First-principles data

Task: estimate the r2SCAN+rVV10 result for Sr$_6$N$_3$I$_2$Cl (P$\bar{3}$m1).
Answer: ΔE(VB1–VB2) 0.00 eV

Task: estimate the r2SCAN+rVV10 result for RaNaSb (P$\bar{6}$2m).
Answer: ΔE(VB1–VB2) 0.20 eV

Q: What does r2SCAN meta-GGA give for Na$_5$SiAs$_3$ (P2$_1$/c)?
A: The ΔE(VB1–VB2) is 0.00 eV.

Task: estimate the r2SCAN+rVV10 result for C$_3$H$_9$IN$_6$O (P$\bar{1}$).
Answer: ΔE(VB1–VB2) 0.06 eV

Q: What does r2SCAN meta-GGA give for delta-ZnAu$_2$C$_4$N$_4$ (C2/c)?
A: The ΔE(VB1–VB2) is 0.00 eV.

Q: What does r2SCAN meta-GGA give for Cs$_3$PmP$_2$O$_8$ (P$\bar{3}$m1)?
A: The ΔE(VB1–VB2) is 0.00 eV.

Q: What does r2SCAN+rVV10 give for Zn$_2$PbK$_2$Se$_4$ (C2/m)?
A: The ΔE(VB1–VB2) is 0.85 eV.

Q: What does r2SCAN+rVV10 give for TiN$_4$O$_{12}$ (P2$_1$/c)?
A: The ΔE(VB1–VB2) is 0.00 eV.